Calculated properties

crystal, space group, theory, result
ZrTi3O8, P2/m, MACE-MPA-0 (machine-learned potential), unit cell volume 135.8 Å³; number of formula units Z 1
ZrOSe, P4/nmm, DFT (LDA), unit cell volume 85.20 Å³; number of formula units Z 2
wurtzite GaAs, P63mc, DFT-PBEsol, unit cell volume (Z = 2) 90.65 Å³
Au₃PTe₄, I-42m, PET-OMat-S (machine-learned potential), unit cell volume (Z = 2) 487.3 Å³; volume per atom 30.46 Å³
beta-Y₂Si₂O₇, -, DFT-r2SCAN, unit cell volume (Z = 2) 287.0 Å³
Fe₃RuO₆, R3, DFT-r2SCAN, "unit cell volume (hexagonal axes, Z = 3) 304.2 Å³"
Cs₂MoF₅, P4/mmm, DFT-PBEsol, unit cell volume 177.6 Å³; number of formula units Z 1
Ta4NiP, P4/mcc, DFT-r2SCAN, unit cell volume (12 atoms) 185.0 Å³
LaNi₆P₂, Cmcm, DFT-r2SCAN, unit cell volume (36 atoms) 490.3 Å³
Tl₂ICl, Pm, rVV10, unit cell volume (4 atoms) 143.1 Å³
KCu₂SbSe₄, I-42m, PET-OMat-S (machine-learned potential), unit cell volume (16 atoms) 436.5 Å³
Na₄Cu₃FeO₈, P2/m, r2SCAN+U, unit cell volume (16 atoms) 174.4 Å³
Rb₄Ce₃US₈, R-3m, r2SCAN+rVV10, unit cell volume (hexagonal axes) 1413 Å³; number of atoms in the cell 48
Sr₃Sc₂O₇, I4/mmm, DFT-PBEsol, unit cell volume 342.8 Å³; number of atoms in the cell 24
B1 RbF, -, DFT-PBE, unit cell volume 189.3 Å³; number of atoms in the cell 8; volume per atom 23.66 Å³
KPb2Cl5, P21/c, r2SCAN+rVV10, unit cell volume 860.5 Å³; number of formula units Z 4
RbSi₄(SeH)₃Se₇, P1, r2SCAN+rVV10, unit cell volume (Z = 1) 495.7 Å³
phenakite-type Li₂BeF₄, -, vdW-DF-cx, "unit cell volume (hexagonal axes, Z = 18) 1421 Å³"
Hg5S2Se2Te, R3m, PET-OMat-S+D3(BJ) (machine-learned potential), unit cell volume (hexagonal axes) 873.7 Å³; number of formula units Z 3
luzonite-type In3GaAs4, P-43m, r2SCAN+rVV10, unit cell volume 213.1 Å³; number of formula units Z 1
MgGaON, Pca2₁, DFT-HSE06, unit cell volume (16 atoms) 187.5 Å³
LaPt₃Be₂, Cmmm, DFT-r2SCAN, unit cell volume 196.2 Å³; number of formula units Z 2
MgCd₃Se₄, Amm2, DFT-PBE, unit cell volume (16 atoms) 465.5 Å³
VRe₄B₃, I4/mcm, DFT-r2SCAN, unit cell volume 347.5 Å³; number of formula units Z 4; volume per atom 10.86 Å³
ZrIrP, F-43m, DFT-r2SCAN, unit cell volume 217.7 Å³; number of formula units Z 4; volume per atom 18.14 Å³
Sr₂ScF₇, P2₁/c, DFT-r2SCAN, unit cell volume (Z = 4) 544.4 Å³; volume per atom 13.61 Å³
Mg₅S₂SeTe₂, Cm, DFT-r2SCAN, unit cell volume 546.3 Å³; number of atoms in the cell 20; volume per atom 27.31 Å³
HfRuSn, P-62m, DFT-r2SCAN, unit cell volume 165.5 Å³; number of formula units Z 3
CuV₃Se₆, P-1, DFT-r2SCAN, unit cell volume 412.4 Å³; number of formula units Z 2
Tl2Mn2VTe6, C2/m, r2SCAN+rVV10, unit cell volume (22 atoms) 649.4 Å³; volume per atom 29.52 Å³
CaAuZn, Pnma, DFT-r2SCAN, unit cell volume (Z = 4) 252.8 Å³
ZnIn₃AsSe₄, P1, SCAN+rVV10, unit cell volume 245.1 Å³; number of formula units Z 1; volume per atom 27.23 Å³